DFT results

Compound & Symmetry & System & Functional & Minimum static SCPH frequency in the supercell at 300 K with a machine-learning interatomic potential [cm-1] & SCPH static frequency of the lowest cell-doubling phonon at 300 K with an MLIP [cm-1] & Lattice anharmonicity σ for thermal plus zero-point displacements at 300 K by SCPH with a machine-learning force field & Vibrational contribution to the free energy at 300 K by SCPH with a machine-learned force field (MLFF) [meV atom⁻¹] & Temperature above which the structure is dynamically stable by SCPH with a machine-learning interatomic potential [K] & σ^A (300 K, SCPH, MLIP, no zero-point motion) \\
\hline
LaZn2PN4 & I-42m & temperature: 300 & PET-OMat, anharmonic (SCPH), on a structure that the potential relaxed and DFT didn't & 66 & 72 & 0.20 & 43.4 & 0.0 & 0.18 \\